[PBE] La2Fe2Cd (space group Pbam) (remark: another spin order may be lower): net moment = 3.18 μB/formula unit
[r²SCAN] Dy2GeSe (space group C2/c) (remark: 4f moments left out): net moment = 0.00 μB/formula unit
[r²SCAN] Y2TiAl (space group P4/nmm) (remark: the magnetic order is undecided): net moment = 2.11 μB/formula unit
[r2SCAN+rVV10] CdI2-type SiS2: net moment = 0.00 μB/formula unit
[r²SCAN] Sr6Ge (space group Pm): net moment = 0.00 μB/formula unit
[r2SCAN+rVV10] HfF3 (space group Pm-3m): net moment = 0.9 μB/formula unit
[r²SCAN] V2Mo (space group Fmmm): net moment = 0.00 μB/formula unit
[r²SCAN] SrYPt4Si4 (space group P4mm): net moment = 0.00 μB/formula unit
[r2SCAN+rVV10] Zn2Ga4Cr3Te12 (space group C2/m) (remark: the magnetic order is undecided): net moment = 10.00 μB/formula unit
[PBEsol] Ti5CrSe6 (space group P-31m) (remark: another spin order may be lower): net moment = 1.7 μB/formula unit
[r²SCAN] CsNaAu2 (space group I-42d): net moment = 0.00 μB/formula unit
[r²SCAN] La4AsTe3 (space group Cmmm): net moment = 0.00 μB/formula unit